According to DFT-PBEsol, Ca4N2ClI (R-3m) has an incompressibility of 60 GPa. According to DFT-r2SCAN, La$_{2}$AgInS$_{5}$ (Cmc2$_{1}$) has an incompressibility of 66 GPa. According to DFT-r2SCAN, Sc$_{3}$P$_{2}$Te (P6$_{3}$/mmc) has an incompressibility of 91 GPa. According to DFT-PBEsol, Sc2CdSi2 (P4/mbm) has an incompressibility of 99 GPa. At the MACE-MPA-0 (machine-learned potential) level, PdAg$_{4}$Zn$_{5}$ (P4/mmm) shows an incompressibility of 89 GPa. At the DFT-PBEsol level, CsRbLi$_{2}$Hg$_{2}$Se$_{4}$ (Cmm2) shows an incompressibility of 19 GPa. At the DFT-r2SCAN level, Ga$_{8}$Al (P-1) shows an incompressibility of 61 GPa. According to DFT-r2SCAN, Au6InSb (I4/mmm) has an incompressibility of 113 GPa.